crystal  symmetry  case  theory  remark  result
orthorhombic LiLa4NiO8  Cmmm  -  r²SCAN+U and HSE06  -  frequency of the strongest IR mode 266 cm⁻¹; intensity of the strongest infrared line 2591 km/mol; total infrared absorption intensity 11565 km/mol; highest LO frequency of the IR-active modes 725 cm⁻¹
hexagonal K5AuP2(10-10)  P6_3/mmc  outermost layer a half layer of K, subsurface K3AuP2, from the bulk band edges  HSE06  -  surface ionisation energy 1.98 eV
orthorhombic CaAgSb  Pnma  -  r²SCAN  -  second-order elastic constant C44 37.3 GPa; second-order elastic constant C55 23.0 GPa; second-order elastic constant C66 24.1 GPa
La3CuSnSe7  P63  Sb on Sn's site  r²SCAN+rVV10 with HSE06 band edges  -  emission FWHM at 300 K for electron capture in charge state +1 0.32 eV
cubic RuPd7  Fm-3m  -  r²SCAN  -  E_f 0.09 eV per atom
IrPt3B2  C2/m  -  r²SCAN  -  G 53.7 GPa; Young's modulus of elasticity 151 GPa; ν 0.40; theoretical density 17.1 g/cm³; K 255 GPa; A^U 9.3
cubic LaRh4Sn  F-43m  -  r²SCAN  -  Drude plasma energy ħΩ_p 3.28 eV; square root of the mean-square Fermi velocity 2.95 ×10⁵ m/s; ρλ 15.6 ×10⁻¹⁶ Ω m²
monoclinic Rb2MgZn2S4  C2/m  -  r²SCAN  -  E_f -1.28 eV per atom
monoclinic Sr2CaSnSe4  P2/m  -  r²SCAN+rVV10  -  theoretical lowest direct bandgap 2.10 eV; theoretical band gap with SOC 1.98 eV
orthorhombic La2GeSi  Pmc2_1  -  rev-vdW-DF2  -  D(E) averaged from about 0.2 eV below to about 0.2 eV above EF 0.877 states/eV per atom
monoclinic InV(PO4)2  C2/m  -  r²SCAN+U  -  magnetic moment 0.00 μB per atom
tetragonal Ag2BiNi2V3O12(101)  I4_1/acd  -  r²SCAN+U  -  surface energy γ 0.86 J/m2
hexagonal Ba3AsP2  P-62m  -  r²SCAN + spin-orbit coupling  -  spin-splitting energy ΔE (VB) 0.00 meV; conduction-electron spin splitting 0.00 meV
rhombohedral HgCdS2  R3m  temperature: 300 K  r²SCAN+rVV10  -  percentage ratio of third-order to harmonic forces under classical thermal sampling 26; four-phonon percentage of the total scattering rate of heat-carrying phonons 38; percentage of lattice thermal conductivity from wave-like tunnelling 9
orthorhombic Pd3Ag4  Immm  -  r²SCAN  -  Bader partial charge averaged over Pd sites -0.15 e; Bader partial charge averaged over Ag sites 0.11 e
monoclinic K3HfS3  C2/m  -  r²SCAN+rVV10 shifted to the HSE06 gap  -  long-wavelength limit of the optical refractive index n∞ 2.40; high-frequency dielectric constant 5.74; real part of the complex refractive index at 589 nm 1.94; birefringence in the long-wavelength limit 0.935; refractive-index anisotropy at 589 nm 1.185; photon energy at which the direct absorption coefficient reaches 1 μm⁻¹ 1.00 eV
monoclinic Y4Co4Ga  C2/m  -  r²SCAN  -  average atomic basin volume of yttrium from Bader analysis 17.2 Å3; average atomic basin volume of cobalt from Bader analysis 21.7 Å3; average atomic basin volume of gallium from Bader analysis 21.1 Å3
tetragonal LiCmF4  I4_1/a  -  r²SCAN shifted to the HSE06 gap  -  long-wavelength limit of the optical refractive index n∞ 1.53; high-frequency dielectric constant 2.34; real part of the complex refractive index at 589 nm 1.54; birefringence in the long-wavelength limit 0.016; refractive-index anisotropy at 589 nm 0.017; Abbe value 100
orthorhombic Rb2Au3  Immm  -  r²SCAN  -  Tc assuming an effective Coulomb repulsion μ* of 0.10 0.00 K; Tc assuming an effective Coulomb repulsion μ* of 0.16 0.00 K
orthorhombic Ga2GeO5  Cmcm  Al_Ge  r²SCAN with HSE06 band edges  further charges may be stable  0–0 transition energy for electron capture starting from charge state 0 3.16 eV; reorganisation energy λ for electron capture by a centre of charge 0 1.37 eV; average phonon energy for electron capture in charge state 0 60 meV; lower limit of the Huang-Rhys parameter for electron capture at q = 0 22.9; classical NMP barrier (e⁻ capture, initial charge state 0) 0.58 eV; emission peak energy for radiative electron capture in charge state 0 1.79 eV
trigonal ScAlWO6  P-31c  -  HSE06  -  theoretical lowest direct bandgap 4.41 eV; theoretical band gap with SOC 4.30 eV; theoretical direct band gap with SOC 4.32 eV
YAg3Te3  R-3  -  r²SCAN+rVV10 shifted to the HSE06 gap  -  theoretical absorption threshold measured from the band-gap energy 0.23 eV; coefficient of direct absorption for 589 nm light 9.9 per μm; ideal solar conversion efficiency of a 0.5 micron thick PV cell without phonon-assisted absorption 21.9 %
rhombohedral Ba2Pd6SnB  R-3m  119Sn Mössbauer resonance  r²SCAN  -  tin isomer shift referenced to SnO2 or CaSnO3 1.70 mm/s; quadrupole splitting ΔEQ of Sn 1.56 mm/s; electric field gradient Vzz at Sn -18.8 ×10²¹ V/m²; ηQ(Sn) 0.00
CrPt2Cu  P4/mmm  -  r²SCAN + spin-orbit coupling  -  orbital moment per Cr atom (M ∥ c) 0.049 Bohr magnetons; orbital contribution to the Cr magnetic moment with spins oriented along the a axis 0.084 Bohr magnetons; orbital contribution to the Pt magnetic moment with spins oriented along the a axis 0.048 Bohr magnetons
BiNiPtO6  P42nm  -  r²SCAN+U  -  E_f -0.90 eV per atom
α-PbO2-type SnO2  -  V_O, growth conditions most conducive to defect formation  r²SCAN with HSE06 band edges  -  formation energy at the VBM for charge state +2 -3.61 eV
hexagonal VFeSb  P6_3/mmc  uniaxial strain ∥ [1-100]: -1.5%  PBEsol  -  D(E) averaged from about 0.2 eV below to about 0.2 eV above EF 1.386 states/eV per atom; energy relative to the unstrained structure 1.737 meV per atom; applied uniaxial stress (σ > 0 for tension) -2.570 GPa
cubic NaCl(100)/orthorhombic RuSb2(010)  -  -  r²SCAN+rVV10  -  interfacial work of separation 0.199 J/m2; minimum interfacial distance 3.39 angstrom; interface dipole -0.205 eV
trigonal Mo2Se3S  P3m1  F_Se, 1a site at (0, 0, 0.62)  r²SCAN+rVV10 with HSE06 band edges  -  full width at half maximum of the emission band at 300 K for hole capture at charge 0 0.33 eV
monoclinic Ba2SiSSe3  P2_1/m  -  HSE12  -  theoretical energy band gap 3.63 eV
Sr4AgTi3O12  Im-3m  -  r²SCAN  -  G 90.3 GPa; Young's modulus of elasticity 230 GPa; ν 0.28; theoretical density 5.40 g/cm³; K 172 GPa; A^U 0.05
trigonal MnPaCl6  P-31m  -  r²SCAN+U+rVV10  -  average atomic basin volume of manganese from Bader analysis 11.4 Å3; average atomic basin volume of protactinium from Bader analysis 19.7 Å3; average atomic basin volume of chlorine from Bader analysis 32.3 Å3